At the r²SCAN level, Pd3Zn4 (Immm) shows a reflectance at 450 nm of 55 %, a reflectance at 550 nm of 60 %, a reflectance at 633 nm of 64 % and a reflectance at 650 nm of 65 %.

According to r²SCAN, Cu₆Ca₂Sr (#191) has a reflectance at 450 nm of 51 %, a reflectance at 550 nm of 55 %, a reflectance at 633 nm of 57 % and a reflectance at 650 nm of 57 %.

According to r²SCAN, Pt₂RhY (#123) has a reflectance at 450 nm of 56 %, a reflectance at 550 nm of 45 %, a reflectance at 633 nm of 54 % and a reflectance at 650 nm of 57 %.

At the r²SCAN level, Bi₂SnPd₈ (#12) shows a reflectance at 450 nm of 55 %, a reflectance at 550 nm of 59 %, a reflectance at 633 nm of 62 % and a reflectance at 650 nm of 62 %.

At the r²SCAN level, Al₂Au₃Sc (#194) shows a reflectance at 450 nm of 55 %, a reflectance at 550 nm of 58 %, a reflectance at 633 nm of 59 % and a reflectance at 650 nm of 59 %.

At the r²SCAN level, Ga₉Ni₂Mg₃ (#71) shows a reflectance at 450 nm of 64 %, a reflectance at 550 nm of 65 %, a reflectance at 633 nm of 65 % and a reflectance at 650 nm of 65 %.

At the r²SCAN level, InPd₈Si₂ (#12) shows a reflectance at 450 nm of 49 %, a reflectance at 550 nm of 56 %, a reflectance at 633 nm of 61 % and a reflectance at 650 nm of 62 %.

At the r²SCAN+rVV10 level, TaKSe₃ (#186) shows a reflectance at 450 nm of 32 %, a reflectance at 550 nm of 43 %, a reflectance at 633 nm of 38 % and a reflectance at 650 nm of 37 %.

According to r²SCAN, In₆RhGe₂ (#189) has a reflectance at 450 nm of 73 %, a reflectance at 550 nm of 72 %, a reflectance at 633 nm of 71 % and a reflectance at 650 nm of 72 %.

At the r²SCAN level, RhLa₂Ge₂ (#12) shows a reflectance at 450 nm of 47 %, a reflectance at 550 nm of 48 %, a reflectance at 633 nm of 45 % and a reflectance at 650 nm of 46 %.

At the r²SCAN level, YMg4Ni (Pmma) shows a reflectance at 450 nm of 63 %, a reflectance at 550 nm of 67 %, a reflectance at 633 nm of 66 % and a reflectance at 650 nm of 66 %.

According to r²SCAN, Nb₄TaC₄ (#87) has a reflectance at 450 nm of 54 %, a reflectance at 550 nm of 52 %, a reflectance at 633 nm of 57 % and a reflectance at 650 nm of 57 %.

At the r²SCAN level, cobalt distannide (#12) shows a reflectance at 450 nm of 51 %, a reflectance at 550 nm of 52 %, a reflectance at 633 nm of 51 % and a reflectance at 650 nm of 51 %.

At the r²SCAN level, In₂Pt (#12) shows a reflectance at 450 nm of 59 %, a reflectance at 550 nm of 58 %, a reflectance at 633 nm of 62 % and a reflectance at 650 nm of 62 %.

According to r²SCAN, C14 Laves phase Mn₂Th has a reflectance at 450 nm of 62 %, a reflectance at 550 nm of 63 %, a reflectance at 633 nm of 64 % and a reflectance at 650 nm of 64 %.

According to r²SCAN, CaPdSi (P213) has a reflectance at 450 nm of 55 %, a reflectance at 550 nm of 52 %, a reflectance at 633 nm of 53 % and a reflectance at 650 nm of 53 %.